Task: estimate the r²SCAN result for MnNb (Pm-3m, #221).
Answer: enthalpy of formation 0.02 eV atom⁻¹

Task: estimate the r²SCAN result for O5Tl4W (Cc, #9).
Answer: enthalpy of formation -1.40 eV atom⁻¹

Task: estimate the GGA-PBEsol result for WCrP2 (P63/mmc).
Answer: enthalpy of formation -0.56 eV atom⁻¹

Q: What does r²SCAN give for kyanite (Al2O5Si)?
A: The enthalpy of formation is -3.21 eV atom⁻¹.
Experimentally, it has a formation enthalpy of -617.4 kcal/mol (disthene (kyanite), 298 K).